| Compound | Symmetry | Functional | Result |
|---|---|---|---|
| Cd2NpI8 | C2/m | r2SCAN+rVV10 | volume of the conventional unit cell 921.4 Å³; number of atoms in the cell 22 |
| Hf4CoAg | P4/mmm, #123 | rMS-RPBEl | unit cell volume 113.7 Å³; number of formula units Z 1 |
| monoclinic double perovskite Sr2YNbO6 | - | DFT-HSE06 | unit cell volume 279.8 Å³; number of formula units Z 2 |
| Cu3Au-type Pt3Sn | - | DFT-PBEsol | volume of the unit cell (Z = 1) 64.71 Å³ |